When lithium thiophosphate (Li$_{3}$PS$_{4}$) (No. 215) is calculated with DFT (LDA), the volume is 24.7 Å^3/atom. We ran r²SCAN+rVV10 on a-HfO$_{2}$–Al$_{2}$O$_{3}$–Ta$_{2}$O$_{5}$ (69.3 mol% HfO$_{2}$, 25.5 mol% Al$_{2}$O$_{3}$, 5.2 mol% Ta$_{2}$O$_{5}$) (remark: a learned potential made the glass) and found that its mass per unit volume is 7.333 g/cm^3, its Young's modulus E is 152.487 GPa, its average number of nearest neighbors per cation is 5.698, its bond length (mean) is 2.004 angstrom and its energy of formation ΔE$_{f}$ is -3.481 eV/atom. We ran DFT-HSE06 on K$_{2}$EuSiSe$_{5}$ (No. 14) and found that its computed min. direct gap is 1.95 eV. Measurements on it find a band gap of 2.0 eV (monoclinic). When barium tetrahydroaluminate (BaAl$_{2}$H$_{8}$) (No. 128) is calculated with DFT-r2SCAN, the shear modulus is 21 GPa and the elastic modulus is 52 GPa. When LuY$_{7}$O$_{12}$ (No. 24) is calculated with DFT-r2SCAN, the hull distance is 1 meV atom⁻¹, the E$_{coh}$ per atom is 7.23 eV/atom and the crystal density is 5.55 g/cm^3. We ran DFT-HSE06 on C$_{5}$H$_{5}$N$_{5}$O$_{5}$ (No. 15) and found that its computed band gap E$_{g}$ is 2.26 eV. We ran DFT-HSE06 on Ag$_{2}$CuIn (No. 139) (fixed Pd$_{2}$CuIn cell) and found that its lowest Γ-point phonon frequency excluding acoustic modes (imaginary reported as negative) is 126.0 cm-1. We ran r²SCAN+rVV10 on a-SiO$_{2}$–GeO$_{2}$–Al$_{2}$O$_{3}$ (62.2 mol% SiO$_{2}$, 26.7 mol% GeO$_{2}$, 11.1 mol% Al$_{2}$O$_{3}$) (remark: a learned potential made the glass; this method failed its lab check; its conductivities tend to be low) and found that its thermal conductivity at 100 K from Allen-Feldman theory is 0.401 W/(m·K), its thermal conductivity at 150 K from Allen-Feldman theory is 0.534 W/(m·K), its thermal conductivity at 200 K from Allen-Feldman theory is 0.621 W/(m·K), its thermal conductivity at 250 K from Allen-Feldman theory is 0.681 W/(m·K), its thermal conductivity at 400 K from Allen-Feldman theory is 0.786 W/(m·K) and its thermal conductivity at 500 K from Allen-Feldman theory is 0.824 W/(m·K). We ran r²SCAN + SOC on CoRu$_{2}$Al$_{3}$ (No. 123) and found that its MAE/V is 0.090 MJ/m³ and its magnetocrystalline energy is 0.043 meV per magnetic atom. When Br hopping between interstitial positions in zinc-blende ZnTe (+1 charge state) is calculated with DFT-r2SCAN (remark: The final single points moved r2SCAN's barrier by -0.15 eV, so it depends on the k-points, or on which electronic state a run finds), the ΔE$_{m}$ for 3D migration is 0.55 eV. We ran DFT-r2SCAN on the BaSn$_{3}$(10-11) surface (No. 194) (terminated by 2 Sn, with Ba beneath) and found that its perpendicular relaxation of the outermost tin atoms away from the slab's central plane is 0.03 angstrom. We ran DFT-r2SCAN on MnPd6Sb (P4/mmm) and found that its crystal density is 10.9 g/cm^3. When RhPtCuIn (No. 216) is calculated with DFT-r2SCAN, the free-carrier plasma energy without interband screening is 5.14 eV, the lowest plasmon energy ħω_pl is 16.31 eV, the −ε′/ε″ (633 nm) is 0.19, the solar absorptance of an opaque sample is 42 %, the light transmittance τ$_{v}$ of a 10 nm layer is 26 % and the average imaginary part of the interband relative permittivity (800–2500 nm) is 25. When I4/mmm Ba$_{2}$SnO$_{4}$ (001) on top of P-43n Ag$_{3}$PO$_{4}$ (100) is calculated with r²SCAN+rVV10, the ideal work of separation (W$_{sep}$) is 0.93 J m-2, the closest atomic contact across the interface is 2.19 angstrom and the interface dipole is -2.31 eV. When holes in NaCl-type yttrium bismuthide is calculated with HSE06 + SOC, the S at carrier concentration 1e+18 cm⁻³ and T = 600 K is -13 uV/K, the S at carrier concentration 1e+19 cm⁻³ and T = 600 K is -13 uV/K, the S at carrier concentration 1e+20 cm⁻³ and T = 600 K is -13 uV/K and the S at carrier concentration 1e+21 cm⁻³ and T = 600 K is -2 uV/K. We ran r²SCAN+U+rVV10 on nickel diselenite (NiSe$_{2}$O$_{5}$) (No. 15) and found that its E$_{f}$ is -0.92 eV/atom. When SrPtAs$_{2}$O$_{8}$ (No. 12) is calculated with DFT-PBEsol, the orientationally averaged effective hole mass (harmonic average) is 2.481 m0, the modulus of rigidity (Hill average) is 33.10 GPa, the E$_{Hill}$ is 84.65 GPa, the ν$_{H}$ is 0.279 and the longitudinal sound velocity v$_{l}$ (polycrystalline) is 4.352 km/s. We ran r²SCAN+rVV10 on TlCuGa$_{2}$Br$_{8}$ (No. 147) and found that its electron effective mass in the ab plane is 0.41 m0 and its effective electron mass in the c direction is 0.43 m0. We ran r²SCAN+rVV10 on ScNpCl$_{6}$ (No. 12) and found that its E$_{f}$ is -2.44 eV/atom. When La$_{5}$CoPb$_{3}$ (No. 193) is calculated with DFT-r2SCAN, the saturation magnetisation μ_0M_s is 0.001 T and the P(E$_{F}$) is -73 %. When Fe$_{2}$Ni$_{3}$Rh$_{4}$ (No. 12) is calculated with DFT-r2SCAN, the Fe–Rh nearest-neighbor distance is 2.54 angstrom, the distance between nearest nickel atoms is 2.54 angstrom and the Fe–Ni nearest-neighbor distance is 2.55 angstrom. We ran SOGGA on the V$_{3}$Al(110) surface (No. 123) (8.6 Å thick film) (remark: doubtful: it includes the strain energy of another functional's geometry) and found that its surface energy γ is 2.65 J m-2. When holes in Ba4As2S (I-42d) is calculated with HSE06 + SOC, the maximum power factor divided by relaxation time at 300 K is 11 ×10¹⁰ W/(m K² s), the maximum power factor divided by relaxation time at 600 K is 17 ×10¹⁰ W/(m K² s) and the maximum power factor divided by relaxation time at 900 K is 18 ×10¹⁰ W/(m K² s). When Ba3TaAs3O (Pnma) (at 300 K) is calculated with r²SCAN+rVV10, the lattice thermal conductivity κ$_{L}$ of an individual 100 nm crystallite along the a axis is 1.9 W/(m·K), the grain-interior phonon thermal conductivity parallel to b at 100 nm grain size is 1.6 W/(m·K) and the c-axis lattice thermal conductivity of a single 100 nm grain is 0.85 W/(m·K). When Ti$_{2}$Te$_{3}$Se (No. 164) is calculated with r²SCAN+rVV10, the volume is 26.2 Å^3/atom. When Na$_{2}$Al(OH)$_{4}$Cl (No. 129) is calculated with DFT-r2SCAN, the hull distance is 6 meV atom⁻¹, the E$_{coh}$ per atom is 4.13 eV/atom and the crystal density is 2.08 g/cm^3. We ran DFT-r2SCAN on Fe2CoInN (P4/mmm) (remark: metallic, and in good metals electrons carry most of the heat) and found that its K/G is 2.14, its longitudinal elastic wave velocity (v$_{l}$) is 5.93 km/s, its shear wave velocity is 3.18 km/s, its Debye-averaged speed of sound is 3.55 km/s, its Debye temperature is 467 K and its theoretical minimum κ$_{L}$ is 1.3 W/(m·K). When a neutral Ga vacancy defect ($\mathrm{Vac_{Ga}}$) (5-fold site) in SrRhGa$_{6}$ (No. 123) (32 atoms per supercell, pure elements as reference) is calculated with DFT-PBEsol, the E$_{form}$ is 1.24 eV. We ran DFT-r2SCAN on PbFCl-type NdSF (at a temperature of 300 K) and found that its phonon frequency below which 50% of the heat is carried is 67 cm-1 and its phonon frequency below which 90% of the heat is carried is 164 cm-1. We ran PBEsol, with HSE06's band energies on BaSn$_{3}$O$_{4}$ (No. 190) (carriers: holes) and found that its acoustic-phonon share of the inverse hole mobility 1/μ$_{h}$ (nearest 5%) is 5 % and its hole DOS effective mass from the HSE06 band structure is 1.72 m0. We ran r²SCAN+U on Pu$_{2}$BrCl$_{3}$ (No. 12) and found that its net spin moment is 2.00 Bohr magnetons per atom. We ran r²SCAN+rVV10 on amorphous Ge24Sb15Se40Te21 (remark: a learned potential made the glass; this method failed its lab check; its conductivities tend to be low) and found that its Allen–Feldman thermal conductivity κ$_{AF}$ at 300 K is 0.143 W/(m·K) and its thermal diffusivity (300 K) is 0.113 mm²/s.